tetragonal Pd8Te (space group I4/mmm, No. 139); GGA-PBEsol; enthalpy of formation: -0.1 eV/atom
orthorhombic Ac3C4 (space group Cmmm, No. 65); r²SCAN; mass density: 8.52 g/cm^3; signed distance to the hull of all other phases (positive above): 227 meV atom⁻¹; cohesive energy per atom: 5.86 eV/atom; DOS at E_F: 0.38 per eV per atom
Tl2PuBrCl4 (space group R-3m); r²SCAN+rVV10 shifted to the HSE06 gap; direct absorption edge (α = 1 μm⁻¹): 4.96 eV; calculated absorption threshold measured from the band-gap energy: 2.09 eV; direct absorption edge (α = 10 μm⁻¹): 5.29 eV; direct optical absorption coefficient α at λ = 589 nm: 0.00 per μm; ideal solar cell efficiency η (thickness L = 0.5 μm, direct absorption): 1.0 %
monoclinic Ca2La3Rh2 (space group C2/m, No. 12); r²SCAN; calcium 3d density of states at the Fermi energy per eV per calcium atom: 0.37; lanthanum 5d density of states at the Fermi energy per eV per lanthanum atom: 0.76; lanthanum 4f density of states at the Fermi energy per eV per lanthanum atom: 0.054; rhodium 4d density of states at the Fermi energy per eV per rhodium atom: 0.16
Na2AgTlF6 (space group R3); HSE (remark: doubtful); reciprocal of the direction-averaged inverse hole effective mass: 5.461 mₑ
orthorhombic BaAl4O7 (space group Pmn2_1, No. 31), Ga-for-Al substitution (Ga_Al) (site 2 of 2), Ga doping level: 12.5%; evGW0@r²SCAN; calculated largest gap near E_F: 6.984 eV; calculated HOMO-LUMO energy gap ΔE_HL: 6.984 eV
C6H8AgBF4N4 (space group P-1); r²SCAN+rVV10; occupation n_4d per Ag atom: 9.8; occupied Ag 4d band center relative to the valence band maximum: -2.17 eV; occupation n_2p per B atom: 0.8; occupied B 2p band center relative to the valence band maximum: -7.42 eV; occupation n_2p per C atom: 2.9; occupied C 2p band center relative to the valence band maximum: -5.22 eV
siderite (FeCO3) (space group R-3c, No. 167); AM05; spin magnetic moment of Fe: 3.39 Bohr magnetons; vs lab value: ordered moment = 5 μB (calcite type, for Fe, neutron diffraction)
orthorhombic Co6CuAg (space group Pmm2, No. 25); r²SCAN; mass density: 9.281 g/cm^3; nearest-neighbor distance averaged over all atoms: 2.455 Å; length of lattice vector a: 4.114 Å; b-axis length: 5.186 Å; unit-cell edge length c: 4.402 Å; average distance d_avg from Ag to the 12 nearest atoms: 2.606 Å
monoclinic Ca2Pd2Ag3 (space group C2/m, No. 12); r²SCAN; shortest Pd–Pd bond length: 2.65 Å; minimum palladium–silver bond distance d_min: 2.72 Å; shortest Ag–Ag bond length: 2.77 Å; minimum calcium–palladium bond distance d_min: 2.85 Å
tetragonal Cs2CdCl2Br2 (space group I4/mmm, No. 139); HSE; Debye temperature from elastic constants: 132.2 K
tetragonal CuZn2AlS4 (space group I-42m, No. 121), Ni-for-Zn substitution (Ni_Zn); r²SCAN with HSE06 band edges; zero-phonon line for hole capture in charge state -1: 1.92 eV; relaxation energy for hole capture in charge state -1: 0.19 eV; average phonon energy for hole capture in charge state -1: 37 meV; lower bound on the electron–phonon coupling strength (Huang–Rhys S) for hole capture at defect charge -1: 5.1; classical barrier height E_b for nonradiative h⁺ capture at q = -1: 4.00 eV; PL peak position for radiative hole capture by the -1 charge state: 1.73 eV